crystal & symmetry & functional & remark & result \\
\hline
hexagonal FeGe & #191 & PET-OMat-S (machine-learned potential) & - & unit cell volume 86.39 Å³; number of formula units Z 3 \\
KNa2TaS4 & Pmn21 & r2SCAN+rVV10 & - & cell volume V 409.0 Å³; number of formula units Z 2; volume per atom 25.56 Å³ \\
rhombohedral NbAl3O6 & #166 & DFT-r2SCAN & - & unit-cell volume (hexagonal axes, 30 atoms) 288.6 Å³; volume per atom 9.620 Å³ \\
monoclinic SnO2 & #15 & DFT-PBE & - & unit-cell volume 406.2 Å³; number of formula units Z 8 \\
orthorhombic ZnCdSb2 & #19 & r2SCAN+rVV10 & - & volume of the conventional unit cell 422.4 Å³; number of formula units Z 4 \\
monoclinic Ti3ZrS8 & #12 & r2SCAN+D3(BJ) & - & unit-cell volume 494.7 Å³; number of formula units Z 2 \\
monoclinic C20H18 & #5 & r2SCAN+rVV10 & - & unit cell volume 661.0 Å³; number of formula units Z 2; volume per atom 8.697 Å³ \\
rhombohedral ZrCaN2 & #166 & DFT-PBEsol & - & conventional cell volume (hexagonal axes) 156.3 Å³; number of formula units Z 3 \\
CoSnF7 & Cmcm & DFT-r2SCAN & - & cell volume (Z = 4) 482.4 Å³ \\
rhombohedral AlY2ScO6 & #146 & SevenNet-l3i5 (machine-learned potential) & - & volume of the conventional unit cell (hexagonal axes) 373.1 Å³; number of atoms in the cell 30; volume per atom 12.44 Å³ \\
orthorhombic CdClF & #74 & DFT-r2SCAN & - & cell volume V 256.3 Å³; number of formula units Z 4; volume per atom 21.36 Å³ \\
HfW2S2Se4 & P3m1 & r2SCAN+rVV10 & - & conventional cell volume (9 atoms) 190.2 Å³; volume per atom 21.13 Å³ \\
hexagonal CuPt3 & #194 & PET-MAD-S 1.6 (machine-learned potential) & - & unit cell volume 115.9 Å³; number of formula units Z 2 \\
rock-salt TaC & Fm-3m & MS2 & - & cell volume 88.00 Å³; number of atoms in the cell 8 \\
orthorhombic Os2Si3 & #60 & rev-vdW-DF2 & - & unit-cell volume (Z = 8) 567.2 Å³ \\
tetragonal BeCN2 & #122 & r2SCAN+rVV10 & - & unit cell volume 298.6 Å³; number of formula units Z 8 \\
orthorhombic InPd4Ca2Ge & #31 & DFT-r2SCAN & - & unit cell volume 316.2 Å³; number of formula units Z 2 \\
monoclinic Al3Ga5As8 & #8 & PET-OMat-S (machine-learned potential) & - & cell volume (32 atoms) 758.6 Å³ \\
tetragonal La5PSe4 & #139 & PET-MAD-S 1.6 (machine-learned potential) & - & volume of the unit cell 564.1 Å³; number of atoms in the cell 20 \\
trigonal WAl5O9 & #147 & DFT-r2SCAN & - & volume of the conventional unit cell 266.4 Å³; number of atoms in the cell 30 \\
skutterudite Sn3Ir2Te3 & R-3 & DFT-r2SCAN & - & volume of the conventional unit cell (hexagonal axes) 2495 Å³; number of formula units Z 12 \\
MnIn2F5 & Pbcn & r2SCAN+U & - & unit cell volume (Z = 4) 545.3 Å³ \\
tetragonal Ir4EuB4 & #86 & PBE+U & - & cell volume V 237.1 Å³; number of formula units Z 2 \\
monoclinic TeS & #5 & rVV10 & doubtful: it relaxed to a cell whose proportions differ from the given one's by over 8% & volume of the unit cell 349.9 Å³; number of atoms in the cell 12 \\